HfNiAl (space group P-62m) was studied in r²SCAN+rVV10, where its magnetic moment equals 0.00 μB/formula unit.

CaMnOS (space group P6_3mc) was studied in r2SCAN, where its magnetic moment equals 0.00 μB/formula unit.